Simulation summary

optB88-vdW run on CoNb4P (P4/mcc) finished: cell volume V (12 atoms) = 190.5 Å³, volume per atom = 15.88 Å³
MACE-MPA-0 (machine-learned potential) run on Nb2RuN3 (I4/mmm) (remark: doubtful: it relaxed to a cell whose proportions differ from the given one's by over 8%) finished: volume of the conventional unit cell (Z = 2) = 128.2 Å³
MACE-MPA-0 (machine-learned potential) run on ZnMgSrN2 (I4mm) finished: volume of the conventional unit cell = 163.0 Å³, number of atoms in the cell = 10, volume per atom = 16.30 Å³
DFT (PBE) run on ScCuO2 (P4/mmm) finished: conventional cell volume (4 atoms) = 42.69 Å³
HSE06+D3 run on Ag2MnTeO6 (P-31c) finished: unit cell volume (20 atoms) = 249.2 Å³
DFT (r2SCAN) run on Zr2CeN4 (R-3m) finished: conventional cell volume (hexagonal axes) = 277.6 Å³, number of formula units Z = 3
hybrid DFT (HSE06) run on LaCo2BSi (I4mm) finished: volume of the conventional unit cell (Z = 2) = 146.4 Å³
r2SCAN+rVV10 run on CrO5S (C2/c) finished: volume of the conventional unit cell (28 atoms) = 315.0 Å³, volume per atom = 11.25 Å³
r2SCAN-L run on Pt2Cu3Ag (P3m1) finished: cell volume V (6 atoms) = 85.39 Å³
DFT (r2SCAN) run on NpP2 (P4/nmm) finished: conventional cell volume (Z = 2) = 115.4 Å³, volume per atom = 19.23 Å³
hybrid DFT (HSE06) run on Mg4Au3 (I4/mmm) finished: cell volume (Z = 2) = 261.2 Å³, volume per atom = 18.66 Å³
MACE-MPA-0 (machine-learned potential) run on CoCdCaAs2 (I-4m2) finished: conventional cell volume (Z = 2) = 204.5 Å³, volume per atom = 20.45 Å³
Hartree-Fock+SOC run on HgLiAgSiSe4 (I-4) finished: volume of the unit cell = 435.9 Å³, number of atoms in the cell = 16
DFT (r2SCAN) run on ZnAu (P2_1/m) finished: volume of the unit cell (8 atoms) = 125.4 Å³, volume per atom = 15.68 Å³
GFN1-xTB (tight binding) run on Ga2In5P4As3 (R3m) finished: unit-cell volume (hexagonal axes) = 1071 Å³, number of formula units Z = 3
r2SCAN+rVV10 run on pyrochlore Nd2Ce2O7 finished: unit cell volume (88 atoms) = 1346 Å³, volume per atom = 15.30 Å³
PBE+U run on ordered Cd0.5Zn0.5O (P3m1) finished: unit cell volume (4 atoms) = 57.03 Å³, volume per atom = 14.26 Å³
hybrid DFT (HSE06) run on AlNi2Er2 (Immm) finished: conventional cell volume (Z = 2) = 182.8 Å³
MS1 run on CaMg2PAs (Cm) finished: unit-cell volume = 227.2 Å³, number of formula units Z = 2
r2SCAN+rVV10 run on InNa3K2Cl6 (C2/m) finished: volume of the conventional unit cell = 620.9 Å³, number of atoms in the cell = 24, volume per atom = 25.87 Å³
r2SCAN+D4 run on P4N2H4S5 (P1) finished: volume of the conventional unit cell = 265.4 Å³, number of atoms in the cell = 15
r2SCAN+U+rVV10 run on MoNiRbCl6 (P222_1) finished: volume of the conventional unit cell = 499.3 Å³, number of formula units Z = 2, volume per atom = 27.74 Å³
DFT (PBEsol) run on BiAgZn2O4 (Pmc2_1) finished: cell volume (Z = 2) = 215.9 Å³, volume per atom = 13.49 Å³
PBE+D3 run on In2B3As5 (Imm2) finished: unit cell volume (20 atoms) = 378.1 Å³, volume per atom = 18.91 Å³
BEEF-vdW run on CoTi2Te4 (C2/m) finished: volume of the unit cell = 319.3 Å³, number of formula units Z = 2
DFT (r2SCAN) run on CuSr2Si (R3m) finished: cell volume (hexagonal axes) = 384.8 Å³, number of atoms in the cell = 12
EAM (force field) run on Mo3W4 (R-3m) finished: unit cell volume (hexagonal axes, 21 atoms) = 333.4 Å³
DFT (r2SCAN) run on Pd2CaBa2Tl2O8 (I4/mmm) finished: unit-cell volume = 470.4 Å³, number of atoms in the cell = 30
DFT (PBEsol) run on CuV (P4/mmm) finished: volume of the conventional unit cell = 24.09 Å³, number of atoms in the cell = 2, volume per atom = 12.05 Å³
DFT (r2SCAN) run on NbHfCN (P3m1) finished: unit cell volume (Z = 2) = 91.56 Å³, volume per atom = 11.45 Å³
HISS run on CuAuCl6 (R-3) finished: unit cell volume (hexagonal axes, Z = 3) = 542.1 Å³, volume per atom = 22.59 Å³
DFT (r2SCAN) run on Cd2HgZnSe4 (P-4m2) finished: volume of the unit cell = 219.0 Å³, number of atoms in the cell = 8